We ran r²SCAN+D3(BJ) on As3 Sb1 Se6 (Pmc2₁) and found that its volume of the conventional unit cell (20 atoms) is 509.8 Å³ and its volume per atom is 25.49 Å³.
We ran PBEsol on As3 Be4 Rb1 (P4/mmm) and found that its volume of the conventional unit cell is 140.7 Å³ and its number of formula units Z is 1.
We ran HISS on Cu1 Hg2 In1 S4 (Cm) and found that its volume of the conventional unit cell is 373.1 Å³, its number of atoms in the cell is 16 and its volume per atom is 23.32 Å³.
When Ge1 Hf2 O8 Ti1 (Cmmm) is calculated with HSE06, the volume of the conventional unit cell (24 atoms) is 266.1 Å³ and the volume per atom is 11.09 Å³.
We ran rVV10 on Ag3 Ga1 (Pm3̄m) and found that its volume of the conventional unit cell (4 atoms) is 71.71 Å³.
We ran LDA on Ag8 Sc1 Zr1 (C2/m) and found that its volume of the conventional unit cell is 338.4 Å³ and its number of formula units Z is 2.
We ran LDA on chalcopyrite CuBSe₂ and found that its volume of the conventional unit cell is 258.3 Å³ and its number of formula units Z is 4.
When Pb1 S3 Sn1 (C2/m) is calculated with vdW-DF-cx, the volume of the conventional unit cell (20 atoms) is 481.8 Å³ and the volume per atom is 24.09 Å³.
When As2Sb2S3Te3 (P2/m) is calculated with BEEF-vdW, the volume of the conventional unit cell is 280.6 Å³ and the number of formula units Z is 1.
When C₃H₂O₄ (P4₁2₁2) is calculated with r²SCAN+rVV10, the volume of the conventional unit cell (Z = 4) is 379.4 Å³.
When Ge1 Si7 Ti8 (Fmmm) is calculated with PET-MAD-S 1.6 (machine-learned potential), the volume of the conventional unit cell (64 atoms) is 940.2 Å³ and the volume per atom is 14.69 Å³.
We ran HSE06+D3 on As4SeS3Br4 (Cm) and found that its volume of the conventional unit cell is 664.0 Å³ and its number of formula units Z is 2.
When Mg8 Pt2 Zn1 (Immm) is calculated with r2SCAN, the volume of the conventional unit cell is 410.1 Å³, the number of formula units Z is 2 and the volume per atom is 18.64 Å³.
When Ge1 Mg2 Se4 (I4̄2m) is calculated with LDA, the volume of the conventional unit cell (Z = 2) is 366.0 Å³ and the volume per atom is 26.14 Å³.
We ran MACE-MPA-0 (machine-learned potential) on Ge2 O12 Si1 Zn6 (P1) and found that its volume of the conventional unit cell is 572.4 Å³ and its number of formula units Z is 2.
When HfSiO4 (P-6m2) is calculated with PBEsol, the volume of the conventional unit cell is 275.9 Å³, the number of formula units Z is 2 and the volume per atom is 22.99 Å³.
When Hg1 Mg3 Se3 Te1 (Pm) is calculated with SCAN+rVV10, the volume of the conventional unit cell is 224.4 Å³ and the number of formula units Z is 1.
We ran PBEsol on SiO2 (Ima2) and found that its volume of the conventional unit cell is 436.9 Å³ and its number of atoms in the cell is 24.
When Na1 Se2 V1 (R3̄m) is calculated with r2SCAN, the volume of the conventional unit cell (hexagonal axes) is 251.4 Å³, the number of atoms in the cell is 12 and the volume per atom is 20.95 Å³.
When Se1 Te4 Zn5 (I4̄) is calculated with r2SCAN, the volume of the conventional unit cell (20 atoms) is 546.0 Å³.
We ran EAM (force field) on Co4 Mo1 W1 (P6̄m2) and found that its volume of the conventional unit cell is 154.6 Å³ and its number of formula units Z is 2.
When Mg2 N2 V1 (P3̄m1) is calculated with r2SCAN, the volume of the conventional unit cell is 58.50 Å³ and the number of atoms in the cell is 5.
We ran PBEsol on WMo2Al8 (C2/m) and found that its volume of the conventional unit cell is 326.5 Å³, its number of formula units Z is 2 and its volume per atom is 14.84 Å³.
When Sr3Ga3Si2TaO14 (P321) is calculated with SevenNet-l3i5+D3(BJ) (machine-learned potential), the volume of the conventional unit cell is 306.7 Å³, the number of atoms in the cell is 23 and the volume per atom is 13.34 Å³.